Simulation summary

When negative charge carriers (e⁻) in scheelite F4LiY is calculated with r2SCAN + SOC (remark: The electrons are so heavy that they may hop rather than move in bands, which the calculation assumes), the max. power factor/τ (T = 300 K) is 8.0 ×10¹⁰ W/(m K² s), the max. power factor/τ (T = 600 K) is 7.6 ×10¹⁰ W/(m K² s) and the max. power factor/τ (T = 900 K) is 8.0 ×10¹⁰ W/(m K² s).
We ran HSE06 + SOC on negative charge carriers (e⁻) in Ba2O6SeSr (space group No. 225) and found that its max. power factor/τ (T = 300 K) is 7.3 ×10¹⁰ W/(m K² s), its max. power factor/τ (T = 600 K) is 23 ×10¹⁰ W/(m K² s) and its max. power factor/τ (T = 900 K) is 40 ×10¹⁰ W/(m K² s).
We ran HSE06 + SOC on negative charge carriers (e⁻) in O11Se2V2 (space group No. 15) and found that its max. power factor/τ (T = 300 K) is 9.3 ×10¹⁰ W/(m K² s), its max. power factor/τ (T = 600 K) is 14 ×10¹⁰ W/(m K² s) and its max. power factor/τ (T = 900 K) is 13 ×10¹⁰ W/(m K² s).
When negative charge carriers (e⁻) in IrPTe (space group No. 198) is calculated with r2SCAN + SOC (remark: The undoped crystal's own electrons and holes change the coefficient by 10 μV/K or more up to 10¹⁸ per cm³ at 900 K, and the second set's often at heavier doping and lower temperature too. Those values hang on the gap, and on giving electrons and holes the same relaxation time. r2SCAN usually makes a gap too narrow. HSE06 gives these bands a gap of 1.45 eV), the peak thermoelectric power factor per relaxation time at 600 K for a thermopower magnitude of 100 μV/K or more is 8.6 ×10¹⁰ W/(m K² s).
We ran HSE06 + SOC on p-type carriers in orthorhombic CdP2 and found that its max. power factor/τ (T = 300 K) is 18 ×10¹⁰ W/(m K² s), its max. power factor/τ (T = 600 K) is 49 ×10¹⁰ W/(m K² s) and its max. power factor/τ (T = 900 K) is 68 ×10¹⁰ W/(m K² s).
When p-type carriers in As2O6Sr (space group No. 193) is calculated with r2SCAN + SOC (remark: The holes are so heavy that they may hop rather than move in bands, which the calculation assumes), the max. power factor/τ (T = 300 K) is 23 ×10¹⁰ W/(m K² s), the max. power factor/τ (T = 600 K) is 30 ×10¹⁰ W/(m K² s) and the max. power factor/τ (T = 900 K) is 30 ×10¹⁰ W/(m K² s).
When holes in La3PdGa5O14 (space group P321) is calculated with r2SCAN + SOC (remark: The holes are so heavy that they may hop rather than move in bands, which the calculation assumes), the max. power factor/τ (T = 300 K) is 12 ×10¹⁰ W/(m K² s), the max. power factor/τ (T = 600 K) is 15 ×10¹⁰ W/(m K² s) and the max. power factor/τ (T = 900 K) is 16 ×10¹⁰ W/(m K² s).
We ran HSE06 + SOC on negative charge carriers (e⁻) in CdMgO4Zn2 (space group No. 121) and found that its max. power factor/τ (T = 300 K) is 2.1 ×10¹⁰ W/(m K² s), its max. power factor/τ (T = 600 K) is 5.9 ×10¹⁰ W/(m K² s) and its max. power factor/τ (T = 900 K) is 11 ×10¹⁰ W/(m K² s).
We ran r2SCAN + SOC on p-type carriers in Bi2BrO4Pr (space group No. 123) and found that its peak thermoelectric power factor per relaxation time at 300 K for a thermopower magnitude of 100 μV/K or more is 12 ×10¹⁰ W/(m K² s).
When holes in Ca5Sb3F (space group I4/mcm) is calculated with r2SCAN + SOC (remark: The undoped crystal's own electrons and holes change the coefficient by 10 μV/K or more up to 10¹⁹ per cm³ at 900 K, and the second set's often at heavier doping and lower temperature too. Those values hang on the gap, and on giving electrons and holes the same relaxation time. r2SCAN usually makes a gap too narrow. HSE06 gives these bands a gap of 0.81 eV), the max. power factor/τ (T = 300 K) is 3.1 ×10¹⁰ W/(m K² s), the max. power factor/τ (T = 600 K) is 11 ×10¹⁰ W/(m K² s) and the max. power factor/τ (T = 900 K) is 20 ×10¹⁰ W/(m K² s).
When p-type carriers in AlO6Y3 (space group No. 36) is calculated with r2SCAN + SOC, the max. power factor/τ (T = 300 K) is 12 ×10¹⁰ W/(m K² s), the max. power factor/τ (T = 600 K) is 20 ×10¹⁰ W/(m K² s) and the max. power factor/τ (T = 900 K) is 25 ×10¹⁰ W/(m K² s).
When electrons in NaSnP (space group P63mc) is calculated with r2SCAN + SOC (remark: The undoped crystal's own electrons and holes change the coefficient by 10 μV/K or more up to 10¹⁸ per cm³ at 900 K, and the second set's often at heavier doping and lower temperature too. Those values hang on the gap, and on giving electrons and holes the same relaxation time. r2SCAN usually makes a gap too narrow. HSE06 gives these bands a gap of 1.04 eV), the max. power factor/τ (T = 300 K) is 14 ×10¹⁰ W/(m K² s), the max. power factor/τ (T = 600 K) is 40 ×10¹⁰ W/(m K² s) and the max. power factor/τ (T = 900 K) is 67 ×10¹⁰ W/(m K² s).
We ran r2SCAN + SOC on p-type carriers in BGO (Bi4Ge3O12) and found that its max. power factor/τ (T = 300 K) is 7.4 ×10¹⁰ W/(m K² s), its max. power factor/τ (T = 600 K) is 9.1 ×10¹⁰ W/(m K² s) and its max. power factor/τ (T = 900 K) is 9.3 ×10¹⁰ W/(m K² s).
When electrons in BiCuOTe (space group P4/nmm) is calculated with HSE06 + SOC, the max. power factor/τ (T = 300 K) is 13 ×10¹⁰ W/(m K² s), the max. power factor/τ (T = 600 K) is 39 ×10¹⁰ W/(m K² s) and the max. power factor/τ (T = 900 K) is 66 ×10¹⁰ W/(m K² s).
We ran HSE06 + SOC on holes in MgIn2O4 (space group Imma) and found that its max. power factor/τ (T = 300 K) is 30 ×10¹⁰ W/(m K² s), its max. power factor/τ (T = 600 K) is 45 ×10¹⁰ W/(m K² s) and its max. power factor/τ (T = 900 K) is 49 ×10¹⁰ W/(m K² s).
We ran HSE06 + SOC on negative charge carriers (e⁻) in Ca2O4Ti (space group No. 70) and found that its max. power factor/τ (T = 300 K) is 3.2 ×10¹⁰ W/(m K² s), its max. power factor/τ (T = 600 K) is 8.7 ×10¹⁰ W/(m K² s) and its max. power factor/τ (T = 900 K) is 15 ×10¹⁰ W/(m K² s).
We ran r2SCAN + SOC on p-type carriers in pyrochlore Nd2O7Pt2 (remark: The undoped crystal's own electrons and holes change the coefficient by 10 μV/K or more up to 10¹⁸ per cm³ at 900 K, and the second set's often at heavier doping and lower temperature too. Those values hang on the gap, and on giving electrons and holes the same relaxation time. r2SCAN usually makes a gap too narrow. In the DFT code and without spin-orbit coupling, HSE06 gives these bands a gap of 2.67 eV; The holes are so heavy that they may hop rather than move in bands, which the calculation assumes) and found that its max. power factor/τ (T = 300 K) is 13 ×10¹⁰ W/(m K² s), its max. power factor/τ (T = 600 K) is 18 ×10¹⁰ W/(m K² s) and its max. power factor/τ (T = 900 K) is 20 ×10¹⁰ W/(m K² s).
We ran r2SCAN + SOC on p-type carriers in ClRhTe (space group No. 12) (remark: The undoped crystal's own electrons and holes change the coefficient by 10 μV/K or more up to 10¹⁸ per cm³ at 600 K and up to 10¹⁹ at 900 K, and the second set's often at heavier doping and lower temperature too. Those values, of which some even have their sign reversed, hang on the gap, and on giving electrons and holes the same relaxation time. r2SCAN usually makes a gap too narrow. HSE06 gives these bands a gap of 1.63 eV) and found that its max. power factor/τ (T = 300 K) is 14 ×10¹⁰ W/(m K² s), its max. power factor/τ (T = 600 K) is 30 ×10¹⁰ W/(m K² s) and its max. power factor/τ (T = 900 K) is 40 ×10¹⁰ W/(m K² s).
We ran r2SCAN + SOC on holes in CsGa3 (space group I-4m2) (remark: The undoped crystal's own electrons and holes change the coefficient by 10 μV/K or more up to 10¹⁹ per cm³ at 600 K and up to 10²⁰ at 900 K, and the second set's often at heavier doping and lower temperature too. Those values hang on the gap, and on giving electrons and holes the same relaxation time. r2SCAN usually makes a gap too narrow. HSE06 gives these bands a gap of 0.43 eV) and found that its max. power factor/τ (T = 300 K) is 35 ×10¹⁰ W/(m K² s), its max. power factor/τ (T = 600 K) is 71 ×10¹⁰ W/(m K² s) and its max. power factor/τ (T = 900 K) is 83 ×10¹⁰ W/(m K² s).
We ran r2SCAN + SOC on p-type carriers in CaP4Sr2 (space group No. 43) (remark: The undoped crystal's own electrons and holes change the coefficient by 10 μV/K or more up to 10¹⁸ per cm³ at 900 K, and the second set's often at heavier doping and lower temperature too. Those values hang on the gap, and on giving electrons and holes the same relaxation time. r2SCAN usually makes a gap too narrow. HSE06 gives these bands a gap of 1.50 eV) and found that its max. power factor/τ (T = 300 K) is 16 ×10¹⁰ W/(m K² s), its max. power factor/τ (T = 600 K) is 25 ×10¹⁰ W/(m K² s) and its max. power factor/τ (T = 900 K) is 30 ×10¹⁰ W/(m K² s).
We ran r2SCAN + SOC on negative charge carriers (e⁻) in FeH8Mg2Na2 (space group No. 55) and found that its max. power factor/τ (T = 300 K) is 12 ×10¹⁰ W/(m K² s), its max. power factor/τ (T = 600 K) is 29 ×10¹⁰ W/(m K² s) and its max. power factor/τ (T = 900 K) is 50 ×10¹⁰ W/(m K² s).
When electrons in SrZnHf2N4 (space group Cmcm) is calculated with r2SCAN + SOC (remark: The undoped crystal's own electrons and holes change the coefficient by 10 μV/K or more up to 10¹⁸ per cm³ at 900 K, and the second set's often at heavier doping and lower temperature too. Those values hang on the gap, and on giving electrons and holes the same relaxation time. r2SCAN usually makes a gap too narrow. HSE06 gives these bands a gap of 1.57 eV), the max. power factor/τ (T = 300 K) is 4.4 ×10¹⁰ W/(m K² s), the max. power factor/τ (T = 600 K) is 12 ×10¹⁰ W/(m K² s) and the max. power factor/τ (T = 900 K) is 23 ×10¹⁰ W/(m K² s).
When p-type carriers in S5Sr2ZnZr (space group No. 36) is calculated with r2SCAN + SOC (remark: The undoped crystal's own electrons and holes change the coefficient by 10 μV/K or more up to 10¹⁸ per cm³ at 900 K, and the second set's often at heavier doping and lower temperature too. Those values hang on the gap, and on giving electrons and holes the same relaxation time. r2SCAN usually makes a gap too narrow. HSE06 gives these bands a gap of 1.73 eV), the max. power factor/τ (T = 300 K) is 7.4 ×10¹⁰ W/(m K² s), the max. power factor/τ (T = 600 K) is 16 ×10¹⁰ W/(m K² s) and the max. power factor/τ (T = 900 K) is 24 ×10¹⁰ W/(m K² s).
We ran HSE06 + SOC on holes in Ba3In2(PO4)4 (space group P21/c) (remark: The holes are so heavy that they may hop rather than move in bands, which the calculation assumes) and found that its max. power factor/τ (T = 300 K) is 4.6 ×10¹⁰ W/(m K² s), its max. power factor/τ (T = 600 K) is 4.9 ×10¹⁰ W/(m K² s) and its max. power factor/τ (T = 900 K) is 5.1 ×10¹⁰ W/(m K² s).